| crystal | symmetry | theory | remark | result |
|---|---|---|---|---|
| HgPb<sub>3</sub>Se<sub>3</sub>Te | R3m, rhombohedral | DFT (PBEsol) | - | unit cell volume (hexagonal axes) 732.4 Å³; number of atoms in the cell 24 |
| MgXe<sub>7</sub>I<sub>8</sub>F<sub>56</sub> | C2/m, monoclinic | r2SCAN+rVV10 | - | volume of the unit cell (Z = 2) 2318 Å³ |
| Al<sub>4</sub>SeS<sub>3</sub> | P3m1, trigonal | DFT-LDA | - | cell volume V 173.2 Å³; number of atoms in the cell 8; volume per atom 21.65 Å³ |
| PbCdSnTe3 | Imm2 | HSEsol | - | cell volume V (Z = 2) 365.4 Å³ |
| NiBi2SiO6 | R3 | PBEsol+U | doubtful: this method may have relaxed the cell to another structure than the given one | volume of the conventional unit cell (hexagonal axes, Z = 3) 330.1 Å³ |
| Y<sub>2</sub>Si<sub>3</sub>O<sub>3</sub>N<sub>4</sub> melilite | - | r2SCAN meta-GGA | - | volume of the conventional unit cell 282.5 Å³; number of atoms in the cell 24 |
| NaSnP | P3m1, trigonal | r2SCAN+rVV10 | - | cell volume 75.96 Å³; number of formula units Z 1; volume per atom 25.32 Å³ |
| Ta<sub>3</sub>Mo | Immm, orthorhombic | DFT (PBEsol) | - | cell volume 136.0 Å³; number of atoms in the cell 8 |
| YNi<sub>2</sub>In | P6<sub>3</sub>/mmc, hexagonal | OFR2 | - | volume of the unit cell 137.9 Å³; number of formula units Z 2 |
| ScPd<sub>5</sub>H<sub>4</sub> | Cmmm, orthorhombic | r2SCAN meta-GGA | - | unit cell volume 207.0 Å³; number of formula units Z 2 |
| ZnNiGeO4 | P4122 | r2SCAN+U | - | conventional cell volume (Z = 4) 284.2 Å³; volume per atom 10.15 Å³ |
| indium monotelluride (InTe) | P6<sub>3</sub>/mmc, hexagonal | DFT-LDA | - | unit cell volume (8 atoms) 269.7 Å³ |